Simulation summary

When Pu₃CaK₂O₁₂ [No. 2] is calculated with r²SCAN+U, the cell volume is 288.0 Å³ and the number of atoms in the cell is 18. When Ru₂NaCsO₆ [No. 12] is calculated with r²SCAN+rVV10, the conventional cell volume (20 atoms) is 338.4 Å³. When Sc₂N [No. 186] is calculated with PET-MAD-S 1.6 (machine-learned potential), the cell volume is 95.33 Å³ and the number of atoms in the cell is 6. When SiGe3C4 [Pm] is calculated with HSE06 hybrid DFT, the volume of the unit cell is 121.5 Å³ and the number of atoms in the cell is 8.